Computed values

[r²SCAN+U] CsCuInP₆O₁₈ [P-1]: magnetic moment = 1.00 μB per formula unit
[vdW-DF2] Eu₂ZnGe₂OS₆ [P-42₁m] (remark: in its own antiferromagnetic order): magnetic moment = 0.00 μB per formula unit
[r²SCAN+rVV10] C₁₆H₂₀CuMo₆N₆O₂₂ [P-1]: magnetic moment = 1.00 μB per formula unit
[r2SCAN] cinnabar-type mercury selenide: magnetic moment = 0.00 μB per formula unit
[r2SCAN] CuZr₂N₃ [R-3m]: magnetic moment = 0.00 μB per formula unit
[r²SCAN+rVV10] Na₄Sn₃GeP₄ [R3m]: magnetic moment = 0.00 μB per formula unit
[r²SCAN+rVV10] ZnAl₆As₄S₄ [I-4m2]: magnetic moment = 0.00 μB per formula unit
[r2SCAN] La₅Rh₃Ga₂ [I2₁3]: magnetic moment = 0.85 μB per formula unit
[WC] Cu3Au-type PtNi₃: magnetic moment = 2.48 μB per formula unit
[r2SCAN] lithium orthothiostannate (Li₄SnS₄) [C2/c]: magnetic moment = 0.00 μB per formula unit
[optB86b-vdW] ZrCo₅ [F-43m]: magnetic moment = 6.47 μB per formula unit
[HSE12s] YFeAl₂ [Cmcm] (remark: doubtful: the cell isn't fully relaxed): magnetic moment = 2.70 μB per formula unit
[r2SCAN] Nb₂Co₂Ga [Immm]: magnetic moment = 0.00 μB per formula unit
[r²SCAN+rVV10] ZrSnS₄ [P3m1]: magnetic moment = 0.00 μB per formula unit
[PBEsol] MoSi2-type Au₂Al [I4/mmm]: magnetic moment = 0.00 μB per formula unit
[PBE+D3(BJ)] iron diselenide (FeSe₂) [P-3m1] (remark: not the ground state): magnetic moment = 1.45 μB per formula unit
[r²SCAN+rVV10] CaPtSn [Pnma]: magnetic moment = 0.00 μB per formula unit
[r²SCAN+rVV10] Cs2Ag2Cl5 [P4/mmm]: magnetic moment = 0.00 μB per formula unit
[r2SCAN] LiV7As8 [C2/m]: magnetic moment = 1.88 μB per formula unit
[PBEsol] Fe3Al2Si3 [P-1]: magnetic moment = 0.00 μB per formula unit
[r²SCAN+rVV10] TlReBr6 [C2/c]: magnetic moment = 2.0 μB per formula unit
[r2SCAN] MnV₂Co₄Ga [I4mm] (remark: another spin order may be lower): magnetic moment = 7.99 μB per formula unit
[PBE] anti-NiAs-type chromium monohydride: magnetic moment = 0.00 μB per formula unit
[HSE06] BaAl₄Se₇ [Pc]: magnetic moment = 0.00 μB per formula unit